DFT results

With r2SCAN+U, we obtain for Ti2Ba2F11 [P3_221] a magnetic moment per atom of 0.1 μ_B/atom.

Calculations on VBaO3Cl [Pnma] with r²SCAN yield a strongest infrared line wavenumber of 273 cm-1, an integrated molar absorption coefficient of the strongest IR band of 1838 km/mol, a total IR intensity of 4371 km/mol and a highest polar longitudinal optical phonon frequency of 1013 cm-1.

With r²SCAN, we obtain for CaPtGe2 [Immm] an imaginary part of the interband dielectric function at 3 eV of 10 and an imaginary part of the interband dielectric function at 5 eV of 8.2.

Calculations on InGeF7 [P2_1] with HSE yield a computed energy gap of 5.8 eV.

With r²SCAN, we obtain for Ga2Rh4MgSc [P4/mmm] an absolute value of the nuclear quadrupole coupling constant of magnesium of 0.233 MHz, a frequency of the uppermost Mg NQR line of 0.070 MHz, a principal component of the electric field gradient at the rhodium site of -1.77 ×10²¹ V/m² and a Rh quadrupolar asymmetry parameter η_Q of 0.39.

Calculations on Pd7B3 [P6_3mc] with r²SCAN yield a real part of the relative permittivity at 633 nm of -3.6 and an optical dielectric constant (imaginary part, 633 nm) of 15.

With r²SCAN, we obtain for ZnNi3Y2Si4 [P-4m2] a bulk elastic modulus of 138 GPa.

With r²SCAN, we obtain for Zn8AuMg3 [R3m] an electron occupation of the 5d subshell per gold atom of 9.8, a centre of gravity of the occupied Au 5d states with respect to the Fermi energy of -5.05 eV, an electron occupation of the 3d subshell per zinc atom of 10 and a centre of gravity of the occupied Zn 3d states with respect to the Fermi energy of -8.14 eV.

Calculations on P in place of Si at the interface of SiO2 on Si(111), graded model (1.95×10¹⁴ per cm²) with r²SCAN (remark: a nearly equal site gives another shift; includes band bending; an idealized interface; this method failed its lab check) yield a dopant-induced potential step at the SiO2/Si interface (positive when SiO2 bands rise relative to Si) of -0.71 eV.

With HSE, we obtain for GaNaAs [C2/m] (pressure: 3 GPa) (remark: without LO-TO splitting) a highest Γ-point phonon frequency of 281 cm-1.

With PET-OMat-S (machine-learned potential), we obtain for La3Tl3S3TeSe2 [Cm] an isotropic shear modulus μ (Hill approximation) of 16.52 GPa, a VRH-averaged elastic modulus E of 42.00 GPa, a maximum zone-centre phonon frequency ω_max of the modelled cell of 216.2 cm-1, a ΔE_mix vs. R3m LaTlSSe and R3m LaTlSTe of 2.085 meV/atom, a ν_VRH of 0.271 and a polycrystalline longitudinal elastic wave velocity v_l of 2.950 km/s.

Calculations on Ca2CoCuN [P4/mmm] with r²SCAN yield a formation energy of -0.4 eV per atom.